orthorhombic PuCl$_4$ (No. 65)
functional: HSE06
computed least direct gap: 2.65 eV

triclinic SrGeO$_3$ (No. 2), N$_{\mathrm{O}}$, site 2i at 0.31 0.63 0.67
functional: r²SCAN with HSE06 band edges
zero phonon line (electron capture at charge 0): 2.89 eV
relaxation energy (electron capture at charge 0): 1.15 eV
mean phonon energy (electron capture at charge 0): 60 meV
lower bound on the Huang Rhys factor (electron capture at charge 0): 19.2
classical barrier to nonradiative capture (electron capture at charge 0): 0.66 eV
emission peak if radiative (electron capture at charge 0): 1.74 eV

monoclinic ZrO$_2$, (Cl$_{\mathrm{O}}$–N$_{\mathrm{O}}$) defect complex
functional: HSE06
remark: the host may rearrange around Cl_O–N_O(+2)
net spin moment (charge +2): 0 μB

tetragonal Fe$_3$Rh$_2$ (No. 123)
functional: r2SCAN
magnetisation: 2.04 T
spin polarisation at Fermi level: -66 %
lab value: Fe0.6Rh0.4 (alloy): saturation moment per atom 2.26 μB (0 K)